First-principles data

[rVV10] GeH₃BrClF (Pnma, No. 62): cell volume V (28 atoms) = 527.0 Å³
[DFT-PBEsol] Tl₂GeCl₅Br (I4mm, No. 107): cell volume V (Z = 2) = 465.2 Å³
[DFT-r2SCAN] Al2S3 (R-3c): cell volume V (hexagonal axes) = 517.2 Å³, number of atoms in the cell = 30
[DFT-PBEsol] GePtO₄ (I4₁md, No. 109): cell volume V = 243.1 Å³, number of formula units Z = 4
[DFT-HSE06] BiSr₄Cs₂SbO₁₀ (C2/m, No. 12): cell volume V = 614.0 Å³, number of atoms in the cell = 36
[HSEsol] HgRb₂F₄ (I4/mmm, No. 139): cell volume V (14 atoms) = 281.5 Å³
[DFT-r2SCAN] Pt2Cl5F3 (Cm): cell volume V (20 atoms) = 389.1 Å³, volume per atom = 19.46 Å³
[DFT-PBE] PtMg₂Li (Fm-3m, No. 225): cell volume V = 265.1 Å³, number of formula units Z = 4
[PET-OMat-S (machine-learned potential)] Mo3Ni (Pm-3m): cell volume V (Z = 1) = 57.83 Å³, volume per atom = 14.46 Å³
[DFT-HSE06] ThS2 (Fm-3m): cell volume V (12 atoms) = 294.8 Å³
[DFT-PBEsol] Al₂Ti₂Zr (P4/mbm, No. 127): cell volume V (10 atoms) = 174.3 Å³
[DFT-PBE] HfTiO4 (P21): cell volume V (12 atoms) = 129.1 Å³
[DFT-PBEsol] IrNiBaSi₂ (I-4m2, No. 119): cell volume V (10 atoms) = 193.0 Å³
[DFT-PBEsol] SnCd₂K₂Rb₂Si (Amm2, No. 38): cell volume V = 578.7 Å³, number of formula units Z = 2
[DFT-r2SCAN] PbSn₂Si₃C₄Ge₂ (P1, No. 1): cell volume V = 202.5 Å³, number of formula units Z = 1
[DFT-r2SCAN] RuSi2 (Cmce): cell volume V (48 atoms) = 668.6 Å³
[DFT-PBE] TlCl (Fm-3m, No. 225): cell volume V (Z = 4) = 277.9 Å³, volume per atom = 34.74 Å³
[DFT-PBEsol] LaY5Al2O12 (Cm): cell volume V (40 atoms) = 528.6 Å³
[r²SCAN+U] CrHgO₄ (C2/c, No. 15): cell volume V (Z = 4) = 375.4 Å³
[r²SCAN+SOC] Pb₇S₅Se₂ (R-3m, No. 166): cell volume V (hexagonal axes, Z = 3) = 1145 Å³
[DFT-PBEsol] Al₃P₂As (P3m1, No. 156): cell volume V (6 atoms) = 129.3 Å³
[DFT-PBE] ordered Ta₀.₅Nb₁.₅CN (C2/m, No. 12): cell volume V = 176.3 Å³, number of atoms in the cell = 16
[DFT-r2SCAN] HfThN₂ (R-3m, No. 166): cell volume V (hexagonal axes) = 168.7 Å³, number of atoms in the cell = 12
[r²SCAN+U] MoWO₆ (R-3, No. 148): cell volume V (hexagonal axes) = 309.1 Å³, number of formula units Z = 3
[DFT-r2SCAN] Ti₃NaN₄ (C2/m, No. 12): cell volume V (Z = 2) = 158.1 Å³
[DFT-r2SCAN] Li₂₉Mg₂O(CN₂)₁₅(NH₂) (Cm, No. 8): cell volume V (Z = 2) = 1894 Å³
[DFT-PBEsol] Be₂Hg₂MgTe₅ (I-4m2, No. 119): cell volume V (20 atoms) = 578.8 Å³
[r²SCAN+rVV10] InLuCs₂Cl₆ (I4/m, No. 87): cell volume V = 670.4 Å³, number of formula units Z = 2, volume per atom = 33.52 Å³
[DFT-PBE] ordered Cd₀.₇₅Zn₀.₂₅Te (P3m1, No. 156): cell volume V = 276.6 Å³, number of atoms in the cell = 8
[PBE+D3(BJ)] CuPt-ordered In2PAs (R3m): cell volume V (hexagonal axes) = 329.9 Å³, number of formula units Z = 3, volume per atom = 27.49 Å³
[rev-vdW-DF2] Nb₂Se₉ (C2/c, No. 15): cell volume V (Z = 4) = 1120 Å³, volume per atom = 25.45 Å³
[DFT-r2SCAN] GaBiGe₇O₁₈ (P4₂nm, No. 102): cell volume V = 530.8 Å³, number of formula units Z = 2